Computed values

Q: What does PBE give for Sn2Si3CGe4 [Cm]?
A: The volume of the unit cell is 435.0 Å³ and the number of formula units Z is 2.

Q: What does r2SCAN give for orthorhombic TiZrN [Pmmn, no. 59]?
A: The volume of the conventional unit cell is 86.70 Å³ and the number of atoms in the cell is 6.